| Compound | Symmetry | Functional | Result |
|---|---|---|---|
| TiRhSr<sub>3</sub>O<sub>7</sub> | I4mm | r²SCAN | principal EFG component V<sub>zz</sub> at the Rh site -5.89 ×10²¹ V/m²; asymmetry parameter of the electric field gradient at Rh 0.00; principal EFG component V<sub>zz</sub> at the Ti site 0.11 ×10²¹ V/m²; asymmetry parameter of the electric field gradient at Ti 0.00; magnitude of C<sub>Q</sub>(Ti) 0.677 MHz; highest-frequency Ti NQR line 0.145 MHz |
| VMnS<sub>4</sub> | C2/m | r²SCAN+rVV10 | principal EFG component V<sub>zz</sub> at the Mn site 1.70 ×10²¹ V/m²; asymmetry parameter of the electric field gradient at Mn 0.21; magnitude of C<sub>Q</sub>(Mn) 13.6 MHz; highest-frequency Mn NQR line 4.03 MHz; principal EFG component V<sub>zz</sub> at the V site 4.06 ×10²¹ V/m²; asymmetry parameter of the electric field gradient at V 0.19 |
| SnNiBi<sub>2</sub>O<sub>6</sub> | P2<sub>1</sub>/c | r²SCAN+U | principal EFG component V<sub>zz</sub> at the Bi site -12.6 ×10²¹ V/m²; asymmetry parameter of the electric field gradient at Bi 0.65; magnitude of C<sub>Q</sub>(Bi) 129 MHz; highest-frequency Bi NQR line 20.7 MHz; principal EFG component V<sub>zz</sub> at the Ni site -1.41 ×10²¹ V/m²; asymmetry parameter of the electric field gradient at Ni 0.24 |
| Rh<sub>5</sub>NiTi<sub>6</sub> | Immm | r²SCAN | principal EFG component V<sub>zz</sub> at the Ni site -0.99 ×10²¹ V/m²; asymmetry parameter of the electric field gradient at Ni 0.19; magnitude of C<sub>Q</sub>(Ni) 3.86 MHz; highest-frequency Ni NQR line 1.94 MHz |